Simulation summary

cesium tetraiodomercurate (Cs2HgI4) (space group P21/m, #11) | r2SCAN | volume of the unit cell (14 atoms) 706.2 Å³
ordered Ca2Au2As0.5P0.5Bi (space group P3m1, #156) | SevenNet-0 (machine-learned potential) | cell volume (12 atoms) 292.3 Å³